Computed values

Formula & Space group & Theory & Remark & Result \\
\hline
Mn2S3 & R-3c & LDA & not the ground state & total spin moment 4.01 μB per formula unit \\
V$_{3}$Fr$_{3}$O$_{8}$ & P-3m1 & r²SCAN+U & - & net moment m per formula unit 0.00 μB \\
SnInSb & Pnma & r²SCAN+rVV10 & - & total magnetic moment 0.00 μB per formula unit \\
PdCl$_{2}$ (palladium(II) chloride) & P2$_{1}$/c & PBE & - & total spin moment 0.00 μB per formula unit \\
Ag$_{3}$AsS$_{4}$ (silver thioarsenate) & Pmn2$_{1}$ & HSE06+D3 & - & magnetic moment per formula unit 0.00 μB \\
Ni$_{3}$PdCo$_{2}$ & P3m1 & OFR2 & another spin order may be lower & net magnetic moment 5.79 μB/formula unit \\
NpYSr$_{2}$O$_{6}$ & P2$_{1}$/c & r²SCAN+U & - & total magnetic moment per formula unit 0.00 μB \\
AlCoNi & Cmcm & HSE06 & another spin order may be lower & net moment per formula unit 1.91 μB \\
Sn$_{2}$CaGe$_{3}$Te$_{6}$ & Pm & rev-vdW-DF2 & - & magnetic moment per formula unit 0.00 μB \\
V3Re4N6 & P-6m2 & PBEsol & - & net magnetic moment 0.00 μB/formula unit \\
Al$_{2}$Co$_{2}$Si & P-4c2 & PBE & - & magnetic moment 0.00 μB per formula unit \\
Ti2Nb4CN5 & P3m1 & TM & another spin order may be lower & net magnetic moment 1.30 μB per formula unit \\